Simulation summary

RbPbMn<sub>2</sub>Cl<sub>8</sub> (space group P-3, No. 147); r2SCAN+U+rVV10; E<sub>VBM</sub> − E<sub>VBM</sub>(opposite spin) 0.21 eV; onset of opposite-spin states above the bottom of the conduction band 4.02 eV
BeZnSe<sub>2</sub> (space group P-4m2, No. 115); DFT (LDA); wavenumber of the lowest-lying optical phonon at the Brillouin zone centre (negative if imaginary) 103.0 cm-1; ε<sub>∞</sub> (isotropic average) 6.707; long-wavelength index of refraction (isotropic average) 2.590; linear birefringence (e-ray index minus o-ray index) 0.015
Ba<sub>3</sub>InGa<sub>4</sub> (space group C2/m, No. 12); DFT (r2SCAN); electric field gradient (EFG) V<sub>zz</sub> at indium nuclei 7.06 ×10²¹ V/m²; In quadrupolar asymmetry parameter η<sub>Q</sub> 0.69; In quadrupolar coupling constant C<sub>Q</sub> (absolute value) 132 MHz; highest NQR transition frequency for In 21.1 MHz
BaCu<sub>4</sub>As<sub>3</sub> (space group P4/mmm, No. 123); DFT (r2SCAN); ħω_p 4.35 eV; Fermi-surface rms average of v<sub>F</sub> 5.86 ×10⁵ m/s; ρλ 15.6 ×10⁻¹⁶ Ω m²; minimum plasma frequency 3.25 eV; maximum plasma frequency 4.81 eV; ρ<sub>0λ</sub> along the best axis 13.0 ×10⁻¹⁶ Ω m²
Ti<sub>6</sub>MoSb<sub>2</sub> (space group P-62m, No. 189); DFT (r2SCAN); magnetic moment 0.00 μB per atom
Nd(NH<sub>2</sub>SO<sub>3</sub>)<sub>3</sub>·2H<sub>2</sub>O (space group P-1, No. 2); r2SCAN+rVV10; effective hole mass for density of states calculations 13 m₀; valence-band effective DOS at 300 K 1.2e+21 cm^-3; energy separation between the two highest valence bands 0.01 eV
Zn4TaNbO9 (space group P3c1); DD-r2SCANH; computed band-gap energy 5.07 eV
CaMgSe<sub>2</sub> (space group P4/mmm, No. 123); DFT (r2SCAN); electron eff. mass (ab plane) 0.34 m₀; c-axis electron effective mass 0.26 m₀
Sc<sub>2</sub>ZrNbN<sub>4</sub> (space group P4/mmm, No. 123); DFT (r2SCAN); calculated density 6.07 g cm⁻³; E<sub>coh</sub> per atom 6.81 eV/atom; DOS at E<sub>F</sub> 0.296 per eV per atom
Ba<sub>3</sub>Au (space group Pnma, No. 62); DFT (r2SCAN) (remark: elastically unstable); elastic tensor component C<sub>44</sub> -0.7 GPa; elastic tensor component C<sub>55</sub> 9.9 GPa; elastic tensor component C<sub>66</sub> 7.3 GPa
Bi<sub>2</sub>Sb<sub>2</sub>Te<sub>3</sub> (space group R-3m, No. 166), As substitutional on Bi, 1 out of 8; DFT (LDA) (remark: doubtful: it includes the strain energy of another functional's geometry); substitution energy 0.13 eV
Ni3Pd3Sn2 (space group Pmmm); DFT (r2SCAN); ε<sub>1</sub> at 633 nm -12; imaginary permittivity ε″ at 633 nm 29
AuGaTe<sub>2</sub> (space group P3m1, No. 156); rVV10; wavenumber of the lowest-lying optical phonon at the Brillouin zone centre (negative if imaginary) -28.51 cm-1
ZnRuO<sub>4</sub> (space group P2/c, No. 13), temp. 300 K; DFT (r2SCAN); single-grain lattice thermal conductivity κ<sub>l</sub> (a axis, 100 nm grain) 3.4 W/(m K); grain-interior phonon thermal conductivity parallel to b at 100 nm grain size 2.6 W/(m K); lattice thermal conductivity κ<sub>L</sub> of an individual 100 nm crystallite along the c axis 5.8 W/(m K)
CaCuSb (space group P6<sub>3</sub>/mmc, No. 194), free holes; r2SCAN + spin-orbit coupling (remark: The undoped crystal's own electrons and holes change the coefficient by 10 μV/K or more up to 10¹⁹ per cm³ at 300 K, up to 10²⁰ at 600 K and up to 10²⁰ at 900 K, and the second set's often at heavier doping and lower temperature too. Those values, of which some even have their sign reversed, hang on the overlap, and on giving electrons and holes the same relaxation time. r2SCAN can close a real gap. HSE06 gives these bands a gap of 0.11 eV); absolute Seebeck coefficient S(T = 300 K) at doping level N = 1e+18 cm⁻³ -41 μV K⁻¹; absolute Seebeck coefficient S(T = 300 K) at doping level N = 1e+19 cm⁻³ -23 μV K⁻¹; absolute Seebeck coefficient S(T = 300 K) at doping level N = 1e+20 cm⁻³ 41 μV K⁻¹
potassium monogermanide (space group I4<sub>1</sub>/acd, No. 142); AMSET without the carriers' screening of phonons (r2SCAN's bands fitted to HSE06's, with spin-orbit coupling); AMSET-calculated hole mobility μ<sub>h</sub> at 600 K 4 cm² V⁻¹ s⁻¹; maximum p-type power factor at 600 K from AMSET 1.4 μW/(cm K²); p-type Seebeck coefficient S (10¹⁹ cm⁻³, 600 K, AMSET) 367 μV K⁻¹; maximum p-type thermoelectric figure of merit at 600 K (assumed κ<sub>L</sub>) 0.08; AMSET-calculated p-type mobility at 600 K along the axis with the second-highest mobility 4 cm² V⁻¹ s⁻¹; polar optical phonon scattering rate of holes in the pure crystal at 600 K 343.8 per ps